First-principles data

crystal & symmetry & case & method & result \\
\hline
ordered Sr$_{1.5}$Ca$_{0.5}$Ge & No. 72 & (011) facet, outermost layer Ge, subsurface Sr & DFT (r2SCAN) & displacement of surface germanium atoms away from the middle of the slab -0.41 Å \\
Sr$_2$ZrTaO$_6$ & No. 12 & (20$\bar{1}$) facet, outermost layer half a plane of Zr, subsurface 2 O & DFT (r2SCAN) & displacement of surface zirconium atoms away from the middle of the slab -0.58 Å \\
K2TiF6 & P-3m1 & (10-10) surface, ending in K over F & DFT (r2SCAN) & displacement of surface potassium atoms away from the middle of the slab -0.24 Å \\
L10 NiZn & - & (001) facet, outermost layer half a plane of Zn, subsurface Ni & DFT (r2SCAN) & displacement of surface zinc atoms away from the middle of the slab -0.26 Å \\
Co2B2O5 & P-1 & (10-1) surface, ending in O over Co & r²SCAN+U & displacement of surface oxygen atoms away from the middle of the slab -0.26 Å \\
monoclinic Li$_2$Mn(SO$_4$)$_2$ & - & (100) facet, outermost layer O (out of SO), subsurface S (out of SO) and O & r²SCAN+U & displacement of surface oxygen atoms away from the middle of the slab -0.01 Å \\
NaY(PO$_4$)F & No. 12 & (001) facet, outermost layer half a plane of Na$_2$O$_2$, subsurface PO & DFT (r2SCAN) & displacement of surface sodium atoms away from the middle of the slab -0.18 Å; displacement of surface oxygen atoms away from the middle of the slab 0.06 Å \\
Y$_2$SiO$_5$ & No. 14 & (010) facet, outermost layer O, subsurface Y$_2$O$_2$ & DFT (r2SCAN) & displacement of surface oxygen atoms away from the middle of the slab -0.13 Å \\
Y$_2$PdCuAl$_4$ & No. 38 & (100) facet, outermost layer half a plane of YCu, subsurface Al & DFT (r2SCAN) & displacement of surface copper atoms away from the middle of the slab -0.52 Å; displacement of surface yttrium atoms away from the middle of the slab -0.17 Å \\
FeCoSn$_2$ & No. 10 & (100) facet, outermost layer half a plane of FeCo, subsurface 3 Sn & DFT (r2SCAN) & displacement of surface iron atoms away from the middle of the slab -0.20 Å; displacement of surface cobalt atoms away from the middle of the slab -0.30 Å \\
Ca$_3$Ga$_2$P$_4$ & No. 15 & (100) facet, outermost layer half a plane of Ca, subsurface P & DFT (r2SCAN) & displacement of surface calcium atoms away from the middle of the slab -0.28 Å \\
YSc$_2$ & No. 12 & (20$\bar{1}$) facet, outermost layer Y, subsurface 2 Sc & DFT (r2SCAN) & displacement of surface yttrium atoms away from the middle of the slab 0.05 Å \\
CrMoO$_4$F & No. 129 & (101) facet, outermost layer half a plane of Cr$_2$O$_4$, subsurface Mo & r²SCAN+U & displacement of surface oxygen atoms away from the middle of the slab 0.20 Å; displacement of surface chromium atoms away from the middle of the slab -0.22 Å \\
Ag$_2$MgF$_8$ & No. 14 & (010) facet, outermost layer F, subsurface half a plane of F, AgF, half a plane of F and Mg & DFT (r2SCAN) & displacement of surface fluorine atoms away from the middle of the slab -0.07 Å \\
Zr$_6$GaC$_4$ & No. 63 & (010) facet, outermost layer 2 Zr, subsurface Ga & DFT (r2SCAN) & displacement of surface zirconium atoms away from the middle of the slab -0.22 Å \\
BiHfSbO6 & P-31c & (10-10) surface, ending in Sb (out of HfSb) over half a plane of O, half a plane of O, Hf (out of HfSb) and Bi2O4 & DFT (r2SCAN) & displacement of surface antimony atoms away from the middle of the slab -0.28 Å \\
Gd2Cu2Cd & P4/mbm & (110) surface, ending in half a plane of Cd over Gd & DFT (r2SCAN) & displacement of surface cadmium atoms away from the middle of the slab -0.28 Å \\
La2Ni3Ru & R-3m & (10-11) surface, ending in half a plane of Ni over La & DFT (r2SCAN) & displacement of surface nickel atoms away from the middle of the slab -0.34 Å \\
K$_2$TiF$_5$ & No. 62 & (010) facet, outermost layer half a plane of K$_2$F, subsurface F & r²SCAN+U & displacement of surface fluorine atoms away from the middle of the slab -0.05 Å \\